DFT results

Calculations on orthorhombic Pb2Zn3S2Se3 (Imm2) with PBEsol yield a unit-cell volume (Z = 2) of 521.7 Å³.

With r²SCAN+rVV10, we obtain for orthorhombic La2In3Bi3 (Pmmm) a unit-cell volume of 231.0 Å³, a number of formula units Z of 1 and a volume per atom of 28.88 Å³.

Calculations on BaBe2S3 (Cmcm) with r²SCAN+rVV10 yield a unit-cell volume of 474.0 Å³ and a number of atoms in the cell of 24.

With HSE06, we obtain for trigonal Ba5Ta4O15 (P-3m1) a unit-cell volume (Z = 1) of 344.4 Å³.

With SCAN, we obtain for tetragonal ScCuCo2S4 (P4/mmm) (remark: doubtful) a unit-cell volume of 127.4 Å³ and a number of formula units Z of 1.

With PBEsol, we obtain for rhombohedral Mn3Sn2O2 (R-3m) a unit-cell volume (hexagonal axes, Z = 3) of 303.0 Å³.

With r2SCAN, we obtain for CdSeO3 (R-3c) a unit-cell volume (hexagonal axes, Z = 6) of 435.2 Å³.

Calculations on rock-salt CaO with rigid-ion Morse (force field) yield a unit-cell volume of 108.9 Å³ and a number of formula units Z of 4.

Calculations on orthorhombic Li2CaGeO4 (Pmn2_1) with PBE yield a unit-cell volume of 193.4 Å³, a number of formula units Z of 2 and a volume per atom of 12.09 Å³.

With PET-MAD-S 1.6 (machine-learned potential), we obtain for orthorhombic La2Fe2CoPtB4 (C222) a unit-cell volume of 282.1 Å³ and a number of formula units Z of 2.

With r²SCAN+D3(BJ), we obtain for triclinic SnSi3As4S4 (P1) a unit-cell volume of 291.1 Å³ and a number of atoms in the cell of 12.

Calculations on monoclinic AlCo2Cu5 (C2/m) with EAM (force field) yield a unit-cell volume of 195.1 Å³, a number of atoms in the cell of 16 and a volume per atom of 12.19 Å³.

With r2SCAN, we obtain for tetragonal Ba2AgAl7 (P4mm) a unit-cell volume of 234.9 Å³ and a number of atoms in the cell of 10.

With r²SCAN+rVV10, we obtain for RbReCl6 (R-3) a unit-cell volume (hexagonal axes) of 613.7 Å³, a number of atoms in the cell of 24 and a volume per atom of 25.57 Å³.

With BEEF-vdW, we obtain for Mg3MoO6 (R3) a unit-cell volume (hexagonal axes) of 327.6 Å³ and a number of formula units Z of 3.

Calculations on HfCo4Ga3 (I4/mmm) with PBEsol yield a unit-cell volume of 196.6 Å³ and a number of atoms in the cell of 16.